pyrite-type RuS2 (Pa-3), Br on S's site, in the growth that favours it most / r²SCAN with HSE06 band edges (remark: further charges may be stable) / formation energy with Fermi level at valence band top (charge +1) 0.65 eV / formation energy with Fermi level at valence band top (charge 0) 2.21 eV
Y₂MnInC (P4/mmm) / r²SCAN / bulk modulus 88 GPa
HfO₂ (Pca2₁), As_{Hf} defect / HSE / transition level above valence band (+1/-1) 2.47 eV / transition level below conduction band (+1/-1) 3.62 eV
Ag₂CdGeTe₂Se₂ (C2) / HSE / calculated least direct gap 0.97 eV
LaAc₄N₅ (I4) / r²SCAN / energy above hull 0.0 meV/atom / cohesive energy 5.54 eV/atom / density 8.88 g/cm³ / formation energy with spin-orbit coupling -1.349 eV/atom
antiperovskite Ca3SnO (Pm-3m), -0.75% uniaxial strain along [111] / HSE12s / calculated smallest direct gap 0.387 eV / energy relative to the unstrained cell 0.552 meV/atom / uniaxial stress, positive in tension -0.991 GPa
DyTl₃ (Pm3̄m) / r²SCAN / field gradient Vzz (Dy) 0.00 ×10²¹ V/m² / field gradient Vzz (Tl) 29.1 ×10²¹ V/m² / field gradient's asymmetry (Tl) 0.00
Dy2GeO5 (C2/c) / r²SCAN / elastic constant (C11) 204 GPa / elastic constant (C12) 56.2 GPa / elastic constant (C13) 65.1 GPa / elastic constant (C22) 149 GPa / elastic constant (C23) -3.6 GPa / elastic constant (C33) 153 GPa
Y₆TeSe₅ (C2/m) / r²SCAN+rVV10 / plasma frequency 3.91 eV / rms Fermi velocity 5.86 ×10⁵ m/s / resistivity times mean free path 20.1 ×10⁻¹⁶ Ω m² / lowest plasma frequency 3.04 eV / highest plasma frequency 4.38 eV / resistivity times mean free path along best axis 16.5 ×10⁻¹⁶ Ω m²
Pd₆CuCd₅ (Immm) / r²SCAN / density 10.74 g/cm³ / energy above competing phases 9 meV/atom / cohesive energy 3.22 eV/atom / states at Fermi level 0.23 per eV per atom
LaRh₂GeSb (P4/nmm) / r²SCAN / interband ε2 (3 eV) 9.6 / interband ε2 (5 eV) 7.1
dolomite-type BaTi(BO₃)₂, V_{O} defect / r²SCAN with HSE06 band edges (remark: further charges may be stable; The perfect crystal gains by a distortion that a defect or a carrier set off in another calculation, so it is probably unstable at 0 K, and these numbers are for the undistorted form) / unpaired electrons (charge +2) 0.00 / unpaired electrons (charge +1) 1